Simulation summary

We ran r2SCAN+rVV10 on orthorhombic Sr5Al2As6(110) (No. 55) (top layer half a plane of Sr, then Al and, on the other side, top layer half a plane of Sr, then As) and found that its mean E_surf is 0.81 J/m², its occupied surface-state energy relative to the VBM is 0.28 eV and its directionally averaged mean tensile surface stress f is 0.6 N/m. When hexagonal ordered W0.25Mo0.75Se2(0001) (No. 187) (top layer Se, then Mo, Se, Se, Mo, Se, Se and Mo and, on the other side, top layer Se, then W) is calculated with r2SCAN+rVV10, the mean E_surf is 0.20 J/m², the cleavage energy per unit area is 24.8 meV/Å^2 and the directionally averaged mean tensile surface stress f is 0.0 N/m. We ran r2SCAN on orthorhombic Ti3Ta3Si4(113) (No. 38) (top layer Ta, then Ti and, on the other side, top layer Ti, then 2 Si) and found that its mean E_surf is 2.38 J/m² and its directionally averaged mean tensile surface stress f is 2.1 N/m. When monoclinic Cr2VTe4(100) (No. 12) (top layer Te, then Cr and, on the other side, top layer Te, then V) is calculated with r2SCAN, the mean E_surf is 0.68 J/m² and the directionally averaged mean tensile surface stress f is 0.2 N/m. We ran r2SCAN on orthorhombic CrNiAs2(010) (No. 58) (top layer 2 As, then Cr2Ni2, 2 As, 2 As and Ni and, on the other side, top layer 2 As, then Cr2Ni) and found that its mean E_surf is 0.89 J/m² and its directionally averaged mean tensile surface stress f is 0.3 N/m. When orthorhombic antiperovskite Ba3SiO(010) (top layer half a plane of Ba, then O and, on the other side, top layer half a plane of Ba, then BaSi) is calculated with r2SCAN+rVV10, the mean E_surf is 0.82 J/m² and the directionally averaged mean tensile surface stress f is 0.3 N/m. When tetragonal YMnRuSi2(001) (No. 119) (top layer half a plane of Y, then Si) is calculated with r2SCAN, the mean E_surf is 1.97 J/m² and the directionally averaged mean tensile surface stress f is 0.5 N/m. When monoclinic Cu2ZnGeTe3S(110) (No. 8) (top layer half a plane of Te, then Zn and, on the other side, top layer half a plane of Te, then Cu) is calculated with r2SCAN+rVV10, the mean E_surf is 0.65 J/m² and the directionally averaged mean tensile surface stress f is 0.5 N/m. When cubic ordered Sr0.25Ca0.75F2(110) (No. 221) (top layer Ca2F4, then SrCaF4 and, on the other side, top layer SrCaF4, then Ca2F4) is calculated with r2SCAN, the mean E_surf is 0.70 J/m², the occupied surface-state energy relative to the VBM is 0.77 eV and the directionally averaged mean tensile surface stress f is 0.7 N/m. We ran r2SCAN on tetragonal ZrMn4Al8(100) (No. 139) (top layer ZrAl4, then Al and, on the other side, top layer Al, then Al and 4 Mn) and found that its mean E_surf is 1.55 J/m² and its directionally averaged mean tensile surface stress f is 0.7 N/m. When Nb2GaC MAX phase(0001) (top layer Nb, then C and, on the other side, top layer Ga, then Nb) is calculated with r2SCAN, the mean E_surf is 2.40 J/m² and the directionally averaged mean tensile surface stress f is 1.1 N/m. When tetragonal BaNbRhAs2(103) (No. 119) (top layer Nb, then As and, on the other side, top layer Rh, then As) is calculated with r2SCAN, the mean E_surf is 0.94 J/m² and the directionally averaged mean tensile surface stress f is 0.0 N/m. We ran r2SCAN on hexagonal Ba12Cl5F19(10-10) (No. 189) (top layer F, then BaF and, on the other side, top layer Cl, then Ba) and found that its mean E_surf is 0.47 J/m², its occupied surface-state energy relative to the VBM is 0.51 eV and its directionally averaged mean tensile surface stress f is 0.2 N/m. When tetragonal SrPtAuSn2(001) (No. 129) (top layer Pt, then 2 Sn and, on the other side, top layer Sr, then Sn) is calculated with r2SCAN, the mean E_surf is 1.06 J/m² and the directionally averaged mean tensile surface stress f is -0.5 N/m. When orthorhombic TmAu3(010) (No. 59) (top layer TmAu, then 2 Au and, on the other side, top layer 2 Au, then TmAu) is calculated with r2SCAN, the mean E_surf is 1.22 J/m² and the directionally averaged mean tensile surface stress f is 0.9 N/m. We ran r2SCAN+U on the (010) surface of Cu3GaV4O14 (P1) (ending in O over VO (out of V2O), O, O, Ga and O and, on the other side, ending in O over O, V (out of V2O), O, O, Cu and O) and found that its mean E_surf is 0.70 J/m² and its directionally averaged mean tensile surface stress f is 0.4 N/m. When orthorhombic ZrMnIr(101) (No. 74) (top layer half a plane of Zr, then Mn and, on the other side, top layer half a plane of Zr, then MnIr2) is calculated with r2SCAN, the mean E_surf is 2.30 J/m² and the directionally averaged mean tensile surface stress f is 0.7 N/m. When cubic CuTe2(210) (No. 205) (top layer 1.5 Te (out of 2 Te), then Cu and, on the other side, top layer 0.5 Te (out of 2 Te), then Cu, 2 Te and Cu) is calculated with r2SCAN, the mean E_surf is 0.28 J/m² and the directionally averaged mean tensile surface stress f is 0.6 N/m. When rhombohedral Li7NbO6(0001) (No. 146) (top layer 3 Li, then 3 O and Li and, on the other side, top layer 3 Li, then 3 O and Nb) is calculated with r2SCAN, the mean E_surf is 0.63 J/m² and the directionally averaged mean tensile surface stress f is 1.4 N/m. We ran r2SCAN on the (20-1) surface of Cu10Hg3Zn2Sn5S20 (C2) (ending in CuS (out of CuS2) over Sn, CuS2 and Hg and, on the other side, ending in S (out of CuS2) over Zn, S, Cu, S, Sn, CuS2, Hg, CuS2, Sn, S, Cu, S, Zn, CuS2 and Sn) and found that its mean E_surf is 0.52 J/m² and its directionally averaged mean tensile surface stress f is 0.3 N/m. When cubic U4Tc7Si6(110) (No. 229) (top layer 2 Tc, then 2 Si and, on the other side, top layer U2TcSi2, then 2 Tc) is calculated with r2SCAN, the mean E_surf is 2.14 J/m² and the directionally averaged mean tensile surface stress f is 1.3 N/m. When orthorhombic ScCr6Ge6(100) (No. 38) (top layer 2 Ge, then Ge and, on the other side, top layer Ge, then 3 Cr) is calculated with r2SCAN, the mean E_surf is 1.34 J/m² and the directionally averaged mean tensile surface stress f is 1.3 N/m. When tetragonal Ca4AuSn3(001) (No. 123) (top layer half a plane of Ca, then Au and, on the other side, top layer half a plane of Ca, then Sn, Ca and Sn) is calculated with r2SCAN, the mean E_surf is 1.02 J/m² and the directionally averaged mean tensile surface stress f is 1.0 N/m. When hexagonal SrAgGa(10-10) (No. 187) (top layer half a plane of Sr, then Ag and, on the other side, top layer half a plane of Sr, then Ga) is calculated with r2SCAN, the mean E_surf is 0.94 J/m² and the directionally averaged mean tensile surface stress f is 0.4 N/m.